First-principles data

We ran r²SCAN with HSE06 band edges on Mg on Cu's site in LaCuTeS (P21/c) (in the growth that favours it most) and found that its formation energy with Fermi level at valence band top (charge +1) is 0.34 eV and its formation energy with Fermi level at valence band top (charge 0) is 1.40 eV.
We ran r2SCAN meta-GGA on monoclinic KHo(CO$_3$)$_2$ (C2/c) and found that its mean Bader charge (K) is 0.89 e, its mean Bader charge (Ho) is 2.32 e, its mean Bader charge (C) is 2.37 e and its mean Bader charge (O) is -1.32 e.
When orthorhombic CsLi$_2$Cd$_2$F$_7$ (Imm2) is calculated with HSE06 hybrid DFT, the calculated least direct gap is 6.94 eV and the calculated band gap with spin-orbit coupling is 5.61 eV.
When CeZn11 (I41/amd) is calculated with r2SCAN meta-GGA, the log moment slope with log volume is 0.48 and the hydrostatic bulk modulus is 91.6 GPa.
When tetragonal Ti$_2$MnFe (P4/mmm) is calculated with r2SCAN meta-GGA, the plasma frequency is 4.98 eV, the rms Fermi velocity is 3.98 ×10⁵ m/s, the resistivity times mean free path is 8.82 ×10⁻¹⁶ Ω m², the lowest plasma frequency is 4.87 eV, the highest plasma frequency is 5.18 eV and the resistivity times mean free path along best axis is 8.68 ×10⁻¹⁶ Ω m².
We ran r2SCAN meta-GGA on tetragonal Yb$_2$SnGe$_2$ (P4/mbm) and found that its reflectance (450 nm) is 52 %, its reflectance (550 nm) is 58 %, its reflectance (633 nm) is 55 % and its reflectance (650 nm) is 54 %.
When triclinic CsTaSiSe$_5$ (P$\bar{1}$) is calculated with r²SCAN+rVV10, the energy above hull is 0.0 meV/atom, the cohesive energy is 4.37 eV/atom, the density is 5.37 g/cm³ and the formation energy with spin-orbit coupling is -0.937 eV/atom.
When trigonal LiPd$_2$Sn$_2$ (P$\bar{3}$m1) is calculated with r2SCAN meta-GGA, the states at the Fermi level is 0.26 per eV per atom.
When the Cmcm ZrSi$_2$(010)/Fm$\bar{3}$m Be$_2$C(111) interface is calculated with r²SCAN+rVV10, the shortest distance across is 2.06 Å and the interface dipole is 1.20 eV.
When As incorporated on the P sublattice (As$_\text{P}$) in triclinic NaP$_{15}$ (P$\bar{1}$) (Wyckoff position 2i (0.11, 0.91, 0.35), at the chemical potential limit that most favours the defect) is calculated with r²SCAN+rVV10 with HSE06 band edges, the formation energy with Fermi level at valence band top (charge +2) is 0.59 eV, the formation energy with Fermi level at valence band top (charge +1) is 0.11 eV and the formation energy with Fermi level at valence band top (charge 0) is 0.04 eV.
When monoclinic SnFeNa2O4 (P2/m) is calculated with r²SCAN+U, the sizes of spin moments (with spin-orbit coupling, Fe) is 3.49 μB.
When tetragonal ZrVGe (P4/nmm) is calculated with r2SCAN meta-GGA, the net magnetic moment is 0.00 μB/atom.
We ran r2SCAN meta-GGA on monoclinic Cu$_2$Si$_2$As$_3$P (C2) and found that its root-mean-square Fermi velocity is 4.39 10⁵ m/s, its plasma frequency along a is 3.67 eV, its plasma frequency along b is 3.63 eV and its plasma frequency along c is 3.59 eV.
We ran r²SCAN+U on triclinic Cu$_3$NiO$_5$ (P$\bar{1}$) and found that its volume is 10.1 Å³/atom.
We ran r2SCAN meta-GGA on Zr2FeRh (Fm-3m) and found that its nearest neighbours (Zr–Fe) is 2.81 Å and its nearest neighbours (Zr–Rh) is 2.81 Å.
When Zn3HgSe4 (Pmm2) is calculated with DFT (PBEsol), the elastic Debye temperature is 228.5 K.
We ran r2SCAN meta-GGA on monoclinic Na$_3$Hg$_2$RhO$_6$ (C2/m) and found that its field gradient Vzz (Rh) is 7.61 ×10²¹ V/m² and its field gradient's asymmetry (Rh) is 0.08.
When BaHfSeS2 (P4/mmm) is calculated with r²SCAN+rVV10, the mean Bader charge (Ba) is 1.56 e, the mean Bader charge (Hf) is 2.21 e, the mean Bader charge (Se) is -1.23 e and the mean Bader charge (S) is -1.27 e.
We ran r²SCAN with spin–orbit coupling on C7H5NOS (P-1) and found that its valence spin splitting is 0.00 meV, its valence spin splitting coefficient α is 0.00 eV Å, its conduction spin splitting is 0.00 meV and its conduction spin splitting coefficient α is 0.00 eV Å.
When monoclinic K$_5$Ti$_2$S$_6$ (C2/c) is calculated with r²SCAN+rVV10, the field gradient Vzz (Ti) is -2.35 ×10²¹ V/m², the field gradient's asymmetry (Ti) is 0.39, the quadrupole coupling size (Ti) is 14.0 MHz and the highest NQR line (Ti) is 2.96 MHz.
We ran r²SCAN with spin–orbit coupling on hexagonal Mn$_2$Si (P$\bar{6}$2m) and found that its spin magnetisation is 1.78 T.
We ran r2SCAN meta-GGA on the (103) surface plane of tetragonal YbRh$_2$Ge$_2$ (I4/mmm) (terminated by Rh over Ge) and found that its outer atoms move out from slab middle (Rh) is -0.27 Å.
When the F$\bar{4}$3m AlAs(110)/R$\bar{3}$m BaGeF$_6$(11$\bar{2}$0) interface is calculated with r²SCAN+rVV10, the work of separation is 0.21 J/m², the shortest distance across is 1.89 Å and the interface dipole is 1.15 eV.
When monoclinic Ba$_2$GdAg$_5$Se$_6$ (C2/m) is calculated with r²SCAN+rVV10 shifted to the HSE06 gap, the calculated onset above band gap is 0.32 eV, the onset of direct absorption at 10 per μm is 2.85 eV, the direct absorption at 589 nm is 0.29 per μm and the efficiency of an ideal solar cell 0.5 μm thick by direct absorption is 15.7 %.